When stannite Cu2ZnSiTe4 (-1.5% biaxial strain parallel to (110)) is calculated with evGW0@r2SCAN, the calculated Eg is 0.69 eV. In the lab, unstrained Cu2ZnSiTe4 (stannite, I-42m) shows a band gap of 1.47 eV (300 K, direct).